Crystal, Space group, Theory, Result
Ir3Si4, Pnma, DFT (r2SCAN), unit-cell volume 406.3 Å³; number of formula units Z 4
CaCdAsI, Pmm2, DFT-PBE, unit-cell volume 159.3 Å³; number of atoms in the cell 4; volume per atom 39.83 Å³
MoLa6O12, R-3, DFT-PBEsol, "unit-cell volume (hexagonal axes, Z = 3) 889.5 Å³; volume per atom 15.60 Å³"
Sb12B2O21, P1, DFT (r2SCAN), unit-cell volume 603.4 Å³; number of formula units Z 1
Pb2CGe, P-4m2, DFT (r2SCAN), unit-cell volume (4 atoms) 100.0 Å³
Ga2BaH2, P-3m1, mBEEF, unit-cell volume 90.51 Å³; number of formula units Z 1; volume per atom 18.10 Å³
LuOI, P4/nmm, rVV10, unit-cell volume 139.2 Å³; number of formula units Z 2
C8H4As2, P21/c, rVV10, unit-cell volume (Z = 2) 406.1 Å³; volume per atom 14.50 Å³
Pt6CaSrO8, Pm-3, DFT-PBE, unit-cell volume 204.0 Å³; number of formula units Z 1
CuNi2Ge2, Pmma, DFT-PBE, unit-cell volume (10 atoms) 133.4 Å³; volume per atom 13.34 Å³
CaMoO4, P4/nbm, hybrid DFT (HSE06), unit-cell volume (12 atoms) 156.0 Å³; volume per atom 13.00 Å³
RuMoN, P4/nmm, PET-OMat-S (machine-learned potential), unit-cell volume 69.45 Å³; number of atoms in the cell 6
CaBa2S3, P-3m1, OFR2, unit-cell volume 170.9 Å³; number of atoms in the cell 6
SnGa, P63/mmc, DFT (LDA), unit-cell volume (Z = 2) 91.95 Å³
GeVO2, R-3m, DFT (r2SCAN), "unit-cell volume (hexagonal axes, Z = 3) 142.7 Å³"
CaBaO2, R-3m, MACE-MPA-0 (machine-learned potential), unit-cell volume (hexagonal axes) 315.8 Å³; number of formula units Z 3; volume per atom 26.31 Å³
AgCa, P4/mmm, DFT (r2SCAN), unit-cell volume 50.15 Å³; number of formula units Z 1; volume per atom 25.08 Å³
cristobalite-type BAsO4, -, r2SCAN+rVV10, unit-cell volume 133.9 Å³; number of formula units Z 2; volume per atom 11.16 Å³
CuLiSb, F-43m, DFT (r2SCAN), unit-cell volume (12 atoms) 217.1 Å³
PtNi3Ge4, Pm, DFT (r2SCAN), unit-cell volume (8 atoms) 113.0 Å³
RuTa5, C2/m, hybrid DFT (HSE06), unit-cell volume 205.3 Å³; number of atoms in the cell 12
CsCl-type RhY, -, DFT-PBEsol, unit-cell volume (2 atoms) 38.73 Å³
SrAl2S4, I422, PET-OMAD-S (machine-learned potential), unit-cell volume (Z = 2) 319.1 Å³
Fe2B2O5, P-1, optB88-vdW, unit-cell volume 175.3 Å³; number of formula units Z 2